* Cd8Mg7SnTe32Zn16 (P-42m): HSEsol net spin moment 0.00 μB per atom
* BCoNZr (P4/nmm): r2SCAN net spin moment 0.00 μB per atom
* Al3LaRh2 (P6/mmm): r2SCAN net spin moment 0.09 μB per atom
* I6LiNa2Pu (R3): r²SCAN+rVV10 net spin moment 0.50 μB per atom
* GdPtGe (Pnma): r2SCAN net spin moment 0.00 μB per atom
* Ca15PoS14 (P-3m1): r2SCAN net spin moment 0.00 μB per atom
* Co4GaMn3 (I4/mmm): r2SCAN net spin moment 1.52 μB per atom
* ErPtBi (F-43m), +2% biaxial strain in the (001) plane: r2SCAN net spin moment 0.97 μB per atom
* F8GeTi (R-3): r2SCAN net spin moment 0.00 μB per atom
* Ca4Fe9O17 (P1): r²SCAN+U (remark: the magnetic order is undecided) net spin moment 0.00 μB per atom
* Ba2Fe6O11 (Pnnm): r²SCAN+U net spin moment 0.00 μB per atom
* Pt6ScSn (Fm-3m): r2SCAN net spin moment 0.00 μB per atom
* CaFeNi2O12P3 (Imma): r²SCAN+U net spin moment 0.00 μB per atom
* Co4Ga5Ti (P4/mmm): r2SCAN net spin moment 0.00 μB per atom
* MnO7RuSr3 (I4mm): r2SCAN (remark: the magnetic order is undecided) net spin moment 0.00 μB per atom
* BFe6GeSi (P-6): MGGAC net spin moment 1.51 μB per atom
* AgMg3Sb3 (P4/nmm): r²SCAN+rVV10 net spin moment 0.00 μB per atom
* CoF4Mg (I-42m): r²SCAN+U net spin moment 0.00 μB per atom
* Cr3GaMn2O8 (R-3m): r²SCAN+U net spin moment 0.07 μB per atom
* FeTa14W (Cmmm): r2SCAN net spin moment 0.00 μB per atom
* Y4Sc3Rh2 (C2/m): r2SCAN net spin moment 0.04 μB per atom
* CsIr4O24Rb3Ta4 (C2): r2SCAN net spin moment 0.00 μB per atom
* C2N2TaZr3 (R-3m): r2SCAN net spin moment 0.00 μB per atom
* AlCoFeV (F-43m): TASK (remark: doubtful) net spin moment 0.27 μB per atom
* HoTi3Sn (P4/nmm): r2SCAN (remark: 4f moments left out; the magnetic order is undecided) net spin moment 0.18 μB per atom
* CoGe2Ni2Ti (P4mm), on the lattice of TiPdNi2Ge2: PBEsol+SOC net spin moment 0.38 μB per atom
* orthoferrite SmFeO3 (Pnma): RPBE (remark: in its own antiferromagnetic order; 4f moments left out) net spin moment 0.00 μB per atom [experimental value: saturation moment per atom 0.0082 μB (orthoferrite, in a saturating field, weak ferromagnetic moment of canted antiferromagnet)]
* TiNiAl2 (Cmcm): r²SCAN+rVV10 (remark: the magnetic order is undecided) net spin moment 0.00 μB per atom
* FrF2 (I4/mmm): r2SCAN net spin moment 0.00 μB per atom
* CoLa2NP (P21/m): r2SCAN net spin moment 0.00 μB per atom
* NSc3Zr (Pm-3m): r2SCAN net spin moment 0.00 μB per atom
* Tl2CuVCl6 (P-3m1): r²SCAN+U+rVV10 net spin moment 0.20 μB per atom